rhombohedral ordered Si₀.₅Ge₀.₅ [R3̄m, #166] (+1% (112̄0) biaxial strain) was studied in PBEsol, where its minimum optical phonon frequency ω_min at the Γ point (imaginary modes negative) equals 54.99 1/cm.
TlCrP2O7 [P21/c] (at 300 K) was studied in r²SCAN+U, where its median mean free path of heat carriers equals 2.8 nm, its κ-weighted median phonon speed equals 1.7 km/s and its τ_median of heat-conducting phonons equals 1.5 ps.
Within r2SCAN, orthorhombic Hg₂CdTe₃ [Cmc2₁, #36] is found to have a Debye temperature from elastic constants of 140.5 K.
monoclinic Zn₂Au₂Cu₂Pd [C2/m, #12] was studied in r2SCAN, where its unscreened free-electron (Drude) plasma energy equals 7.63 eV, its lowest principal unscreened plasma frequency equals 7.02 eV, its LSPR quality factor −ε′/ε″ (λ = 633 nm) equals 1.4, its solar absorptance of an opaque sample equals 24 %, its fraction of daylight transmitted by a 10-nm-thick film equals 40 % and its bandwidth of hyperbolic dispersion equals 0.00 eV.
orthorhombic Sc₅AsTe₄ [Immm, #71] was studied in MACE-MPA-0 (machine-learned potential), where its volume per atom equals 24.6 Å³/atom.
Within r²SCAN with HSE06 band edges, a F self-interstitial (Fᵢ) in monoclinic YCN₂F [P2₁/m, #11] (remark: further charges may be stable) is found to have a (0/-) thermodynamic transition level above the valence band edge of 1.15 eV and a (0/-) thermodynamic transition level below the conduction band edge of 3.41 eV.
A random substitutional alloy of PbₓZn₁₋ₓSe (x = 0.756) [Fm3̄m, #225] was studied in r²SCAN+rVV10 (remark: The cell didn't keep the structure that is given, since its atoms moved up to 1.0 Å from their sites, so its values are those of a distorted form), where its average length of the lead–selenium bonds in this structure equals 3.09 Å and its average length of the zinc–selenium bonds in this structure equals 2.94 Å.
orthorhombic MgLaSi [Pnma, #62] was studied in r2SCAN, where its plasma energy equals 2.20 eV, its Fermi-surface rms average of vF equals 3.08 ×10⁵ m/s, its ρ0 × λ equals 33.5 ×10⁻¹⁶ Ω m², its lowest free-carrier plasma energy equals 1.97 eV, its ωp,max equals 2.47 eV and its ρλ product along the best axis equals 26.2 ×10⁻¹⁶ Ω m².
the cubic GaAs(110)/cubic SrZrO₃(100) interface, fit 3 was studied in r²SCAN+rVV10, where its work of interfacial separation equals 0.850 J/m2, its shortest nearest-neighbor distance across the interface equals 1.92 Å and its interface dipole (ID) equals 1.81 eV.
the cubic Ir(111)/cubic CdS(111)A interface was studied in r²SCAN+rVV10 (remark: this method failed a lab check: work of separation), where its work of interfacial separation equals 2.04 J/m2.
hexagonal ZrHf₂B₆ [P6/mmm, #191] was studied in r2SCAN, where its average interband ε₂ between 800 and 2500 nm equals 24.
Within r2SCAN, trigonal PtLiTeO₆ [P3̄1c, #163] is found to have a net magnetization of 0.11 Bohr magnetons per atom.
tetragonal ZnRh₅Ta₄ [P4/mmm, #123] was studied in r2SCAN, where its Vzz(Zn) equals 0.04 ×10²¹ V/m², its EFG asymmetry (Zn) equals 0.00, its modulus of the zinc nuclear quadrupole coupling e²Qq/h equals 0.125 MHz and its highest nuclear quadrupole resonance frequency of zinc equals 0.038 MHz.
An Al-on-Zn substitution (Al_Zn) in tetragonal ZnLa₂BaS₅ [I4/mcm, #140] (under the most favorable growth conditions for the defect) was studied in r²SCAN with HSE06 band edges, where its charge-state +1 formation energy (EF at the VB maximum) equals -1.96 eV and its charge-state 0 formation energy (EF at the VB maximum) equals 0.36 eV.
Within r2SCAN, trigonal MoTiP₂ [P3̄m1, #164] is found to have an electron occupation of the 3d subshell per titanium atom of 3.1, a barycentre of the filled part of the Ti 3d band referenced to the Fermi energy of -2.18 eV, an electron occupation of the 4d subshell per molybdenum atom of 5.4, a barycentre of the filled part of the Mo 4d band referenced to the Fermi energy of -3.12 eV, an electron occupation of the 3p subshell per phosphorus atom of 3.6 and a barycentre of the filled part of the P 3p band referenced to the Fermi energy of -4.11 eV.
The neutral F vacancy (V_F) (4-fold site) in tetragonal Li₂RbF₃ [I4/mmm, #139] (30 atoms/cell) was studied in B3PW91, where its computed largest Eg near the Fermi energy equals 6.511 eV, its computed occupied-unoccupied gap equals 2.345 eV, its total magnetic moment per cell equals 1 μ_B and its max. atomic spin moment ms equals 0.016 μ_B.
Within r²SCAN+rVV10, monoclinic BeRbCsCl₄ [P2₁/m, #11] is found to have an electron effective mass along [101̄] of 0.41 m₀, an electron effective mass along b of 0.41 m₀ and an effective mass mn* for electrons 25° away from [101] of 0.43 m₀.
tetragonal Al₂ZnAuLa [I4̄m2, #119] was studied in r2SCAN, where its Vzz(La) equals 2.57 ×10²¹ V/m², its EFG asymmetry (La) equals 0.00, its modulus of the lanthanum nuclear quadrupole coupling e²Qq/h equals 12.8 MHz, its highest nuclear quadrupole resonance frequency of lanthanum equals 2.74 MHz, its Vzz(Zn) equals -3.49 ×10²¹ V/m² and its EFG asymmetry (Zn) equals 0.00.
the InP–Hg₀.₂₅Mg₀.₇₅S₀.₀₆₂₅Se₀.₉₃₇₅ heterointerface grown on InP(110) was studied in HSE06+SOC, where its valence band discontinuity ΔEv (positive if higher in InP) equals 0.722 eV, its computed Eg(InP) equals 1.384 eV and its computed Eg(Hg₀.₂₅Mg₀.₇₅S₀.₀₆₂₅Se₀.₉₃₇₅) equals 2.207 eV.
NdScSb [I4/mmm] was studied in r²SCAN+rVV10, where its absolute local spin moment on Sc with SOC included and 4f moments omitted equals 0.52 μ_B.
Within r2SCAN, full-Heusler SnHfRu₂ is found to have a DOS at the Fermi level of 0.035 per eV per atom.
tetragonal Bi₂CaSb [P4/mmm, #123] was studied in r²SCAN+rVV10, where its DOS at the Fermi level equals 0.41 per eV per atom.
Within r2SCAN, a Bi-on-Sn substitution (Bi_Sn) in orthorhombic InSnAuSe₃ [Cmcm, #63] (1 in every 6 substituted) (remark: doubtful) is found to have a substitution energy E_sub of 0.88 eV.
Within r2SCAN, tetragonal ordered CaIn₀.₈Al₀.₂ [P4/mmm, #123] is found to have a bulk resistivity times mean free path along the axis where the product is largest of 16.2 ×10⁻¹⁶ Ω m².
Within r²SCAN+rVV10 with HSE06 band edges, antisite Cs on the Er sublattice (Cs_Er) in orthorhombic ZnErCsSe₃ [Cmcm, #63] (under the most favorable growth conditions for the defect) (remark: further charges may be stable) is found to have a charge-state 0 formation energy (EF at the VB maximum) of 2.93 eV, a charge-state -1 formation energy (EF at the VB maximum) of 3.62 eV and a charge-state -2 formation energy (EF at the VB maximum) of 4.86 eV.
Within r2SCAN, orthorhombic TaUKO₆ [Imma, #74] is found to have a hole eff. mass (b direction) of 1.8 m₀, a hole effective mass along the c axis of 2.3 m₀ and a hole effective mass along a of 3.8 m₀.
Within r²SCAN+U, rhombohedral CaCrTiP₃O₁₂ [R3c, #161] (temperature: 300 K) is found to have an a-axis phonon thermal conductivity κph of 1.9 W/(m K), a lattice thermal conductivity along the b axis of 1.9 W/(m K) and a c-axis phonon thermal conductivity kph of 1.9 W/(m K).
orthorhombic FeBaKO₃ [Cmce, #64] (temperature: 300 K) was studied in r²SCAN+U, where its median mean free path of heat carriers equals 3.5 nm, its κ-weighted median phonon speed equals 2.2 km/s and its τ_median of heat-conducting phonons equals 1.6 ps.
Within HSE06+SOC, the GaAs–AlAs₁₋ₓSbₓ (x = 0.0625) heterointerface grown on GaAs(110) is found to have a conduction band discontinuity ΔEc (positive if higher in AlAs₀.₉₃₇₅Sb₀.₀₆₂₅) of 0.060 eV, a valence band discontinuity ΔEv (positive if higher in GaAs) of 0.401 eV, a computed Eg(GaAs) of 1.304 eV and a computed Eg(AlAs₀.₉₃₇₅Sb₀.₀₆₂₅) of 1.765 eV.
rhombohedral LaNaSeS [R3m, #160] was studied in r²SCAN+rVV10, where its E_form equals -2.07 eV/atom.
Within r²SCAN with HSE06 band edges, C on O's site in Th2O(PO4)2 [Cmce] (site 16g at 0.17 0.18 0.42, in the growth that favours it most) (remark: further charges may be stable) is found to have a defect formation energy with EF halfway between the VBM and CBM of 4.66 eV.
Within r²SCAN+rVV10, rhombohedral HoTlS₂ [R3̄m, #166] (remark: 4f levels left out) is found to have an energy above the ground-state hull of 0.0 meV/atom, a density ρ of 7.09 g/cm³ and a formation energy with SOC of -1.704 eV/atom.